DFT results

Crystal & Space group & Case & Functional & Remark & Result \\
\hline
Y2AgP2O & C2/m & electrons & r2SCAN + spin-orbit coupling & The undoped crystal's own electrons and holes change the coefficient by 10 μV/K or more up to 10¹⁹ per cm³ at 300 K, up to 10²⁰ at 600 K and up to 10²⁰ at 900 K, and the second set's often at heavier doping and lower temperature too. Those values hang on the gap, and on giving electrons and holes the same relaxation time. r2SCAN usually makes a gap too narrow. HSE06 gives these bands a gap of 0.35 eV & Seebeck coefficient at 900 K and a carrier concentration of 1e+18 cm⁻³ -1 uV/K; Seebeck coefficient at 900 K and a carrier concentration of 1e+19 cm⁻³ -18 uV/K; Seebeck coefficient at 900 K and a carrier concentration of 1e+20 cm⁻³ -112 uV/K; Seebeck coefficient at 900 K and a carrier concentration of 1e+21 cm⁻³ -45 uV/K \\
MgSc2B6 & P6/mmm & - & HSE06 hybrid DFT & - & incompressibility 186 GPa \\